Computed values

r2SCAN gives the (100) surface of CeS2 (P4/nmm) (12.0 Å film) a surface EA of 6.31 eV.

r²SCAN+rVV10 predicts that the (101̄0) Zn₅Te₄Se surface (P3m1, No. 156) (Zn₅Te₃Se₂ termination above Zn₅Te₅, from the bulk band edges) has a surface EA of 4.24 eV.

PBEsol predicts that the (010) CdHg₂Te₃ surface (Cc, No. 9) (slab thickness = 20.7 Å) has a surface EA of 4.60 eV.

HSE06 gives the (011) surface of AgMnPO4 (P-1) (ending in 4 O over Mn, from the bulk band edges) a surface EA of 3.76 eV.

HSE06 predicts that the (010) surface of Hf3O3N2 (Cmcm) (ending in 2 O over 2 Hf, from the bulk band edges) has a surface EA of 2.37 eV.

HSE06 predicts that the (010) Hg₂Zn₂STe₃ surface (Cm, No. 8) (slab thickness = 8.7 Å) has a surface EA of 3.90 eV.

HSE06 predicts that the (100) Fe(SeO₃)F surface (P2₁/c, No. 14) (O termination above Se, from the bulk band edges) has a surface EA of 5.35 eV.

r²SCAN+rVV10 predicts that the (10-1) surface of Cs3AlTe3 (P21/c) (ending in Te over Cs, Cs, Cs and Al, from the bulk band edges) has a surface EA of 1.22 eV.

r2SCAN gives the (101) tetragonal strontium magnesium molybdenum oxide surface (a half layer of Mg termination above O, from the bulk band edges) a surface EA of 2.01 eV.

r2SCAN gives the (11-2) surface of Cu2MgSiSeS3 (Cm) (ending in Cu over S, from the bulk band edges) a surface EA of 3.29 eV.

HSE06+D3 gives a free-standing 2D crystal of chlorothiodithiazyl chloride (P2₁, No. 4) (3-layer stack) (remark: doubtful) a surface EA of 4.06 eV.

HSE06 gives the (10-10) surface of Ba2H3I (P-3m1) (ending in half a plane of HI over BaH, from the bulk band edges) a surface EA of 1.78 eV.

r2SCAN predicts that the (001) Ag₂ZnAlF₇ weberite surface (4 F termination above Ag₂Al₂, from the bulk band edges) has a surface EA of 4.14 eV.

HSE06+D3 predicts that a free-standing 2D crystal of Sn₂Ge₂S₃Se₅ (Pm, No. 6) (1 layer thick) (remark: doubtful) has a surface EA of 5.45 eV.

rMS-RPBEl gives the (100) InAl₄P₅ surface (I4̄, No. 82) (slab thickness = 13.1 Å) a surface EA of 4.12 eV.

r²SCAN+U gives the (010) bismuth chromite surface (Pnma, No. 62) (a half layer of BiO termination above O, from the bulk band edges) a surface EA of 2.00 eV.

r²SCAN+rVV10 gives the (101) Mg₂CdTe₃ surface (Cc, No. 9) (Mg₂CdTe₃ termination above Mg₂CdTe₃, from the bulk band edges) a surface EA of 3.55 eV.

r2SCAN predicts that the (011̄) Rb₂Pb₄O₇ surface (P1̄, No. 2) (2 Rb termination above O, from the bulk band edges) has a surface EA of 2.45 eV.

r²SCAN+D3(BJ) predicts that the (112̄0) lutetium oxyselenide surface (P6₃/mmc, No. 194) (slab thickness = 3.7 Å) has a surface EA of 3.05 eV.

HSE06 predicts that the (105) surface of Ba4Sn3O10 (I4/mmm) (ending in half a plane of Ba2O over O, from the bulk band edges) has a surface EA of 2.27 eV.

r²SCAN+U gives the (101) FeSnF₆ surface (P1̄, No. 2) (F termination above 2 F, from the bulk band edges) a surface EA of 5.06 eV.

r2SCAN predicts that a (100) slab of CsVO₂(SeO₃) (P2₁, No. 4) (Cs termination above O, O, a half layer of O, V and Se, from the bulk band edges) has a surface EA of 3.50 eV.

HSE06 predicts that the (010) InGaS₃ surface (Cmc2₁, No. 36) (S termination above S and Ga, from the bulk band edges) has a surface EA of 4.57 eV.

r2SCAN predicts that the (001) surface of Na2Li2B2O5 (Cmcm) (ending in half a plane of Na over Li, from the bulk band edges) has a surface EA of -0.94 eV.